Simulation summary

Calculations on AlSi3As in Cc with HSEsol yield a unit cell volume of 425.6 Å³, a number of atoms in the cell of 20 and a volume per atom of 21.28 Å³.

Calculations on Pd3S in Cmcm with PET-MAD-S 1.6 (machine-learned potential) yield a unit cell volume of 253.2 Å³, a number of atoms in the cell of 16 and a volume per atom of 15.83 Å³.

With PET-OMat-S (machine-learned potential), we obtain for Si2N2O in Cmc21 a unit cell volume of 243.1 Å³, a number of formula units Z of 4 and a volume per atom of 12.16 Å³.

With r2SCAN+U, we obtain for CuCa5O6 in C2/m a unit cell volume (Z = 2) of 313.7 Å³ and a volume per atom of 13.07 Å³.

Calculations on AlV2Y2Sb in Amm2 with SevenNet-l3i5 (machine-learned potential) (remark: not the ground state) yield a unit cell volume of 264.2 Å³, a number of formula units Z of 2 and a volume per atom of 22.02 Å³.

Calculations on SrO2 in I4/mmm with RPBE yield a unit cell volume of 92.28 Å³ and a number of atoms in the cell of 6.

Calculations on RuNb2TiN2 in Imm2 with HSE06 hybrid DFT yield a unit cell volume (Z = 2) of 146.0 Å³.

Calculations on Cu2LiPSe4 in I-4 with r2SCAN meta-GGA yield a unit cell volume of 335.4 Å³ and a number of formula units Z of 2.

Calculations on NbSi3C2Ge2 in Amm2 with DFT (PBEsol) yield a unit cell volume (16 atoms) of 249.4 Å³.

Calculations on AlScN2 in C2/m with PET-OMAD-S (machine-learned potential) yield a unit cell volume of 157.0 Å³ and a number of formula units Z of 4.

With DFT (PBEsol), we obtain for wurtzite InN in P63mc a unit cell volume of 61.64 Å³, a number of formula units Z of 2 and a volume per atom of 15.41 Å³.

Calculations on Ti5CN4 in R-3m with MACE-MPA-0 (machine-learned potential) yield a unit cell volume (hexagonal axes) of 290.0 Å³, a number of atoms in the cell of 30 and a volume per atom of 9.667 Å³.

With DFT (PBEsol), we obtain for AlNaSi in P63/mmc a unit cell volume of 137.4 Å³, a number of atoms in the cell of 6 and a volume per atom of 22.91 Å³.

With PET-MAD-S 1.6+D3(BJ) (machine-learned potential), we obtain for Se2S in C2 a unit cell volume of 163.4 Å³, a number of atoms in the cell of 6 and a volume per atom of 27.24 Å³.

Calculations on B2 AuZn with DFT (PBEsol) yield a unit cell volume (Z = 1) of 30.59 Å³ and a volume per atom of 15.30 Å³.

With DFT (PBEsol), we obtain for SnRhTa4 in I422 a unit cell volume (Z = 2) of 214.4 Å³.

Calculations on zinc-blende Si0.5Ge0.5 with DFT (PBEsol) yield a unit cell volume (8 atoms) of 171.9 Å³.

Calculations on AlMgON in P4/mmm with r2SCAN meta-GGA yield a unit cell volume (Z = 1) of 34.96 Å³.

With r2SCAN+U, we obtain for NbCrBa2O6 in P63/mmc a unit cell volume of 539.2 Å³, a number of formula units Z of 4 and a volume per atom of 13.48 Å³.

With r2SCAN+U, we obtain for GaAlVF6 in P312 a unit cell volume (Z = 1) of 132.1 Å³ and a volume per atom of 14.68 Å³.

Calculations on MgS2O6F2 in P-3 with r2SCAN+rVV10 yield a unit cell volume of 143.2 Å³ and a number of formula units Z of 1.

Calculations on IrRe3 in Pm-3m with r2SCAN meta-GGA yield a unit cell volume of 58.15 Å³, a number of formula units Z of 1 and a volume per atom of 14.54 Å³.

Calculations on rock-salt BaS in Fm-3m with r2SCANh yield a unit cell volume (Z = 4) of 265.3 Å³ and a volume per atom of 33.16 Å³.

Calculations on ZnTi3N2 in P63/mmc with DFT (PBEsol) yield a unit cell volume (Z = 2) of 139.7 Å³.